{"compound": "PtOF₂", "space_group": "Pbcn, #60", "method": "r²SCAN+rVV10", "total spin moment [μB per formula unit]": 0.00}
{"compound": "CsCl-type FeCo", "method": "PBE", "total magnetic moment [μB/formula unit]": 4.55}